When the (010) surface of PdPtHg2 (Cmcm) is calculated with r2SCAN, the surface energy σ is 0.70 J/m^2.
When CsSmZnTe3 (Cmcm) (T = 300 K) is calculated with r2SCAN+rVV10, the phononic part of the thermal conductivity for heat flow along the crystallographic a axis is 1.6 W/(m·K), the lattice thermal conductivity κl in the b direction is 0.43 W/(m·K) and the lattice thermal conductivity κl in the c direction is 0.96 W/(m·K).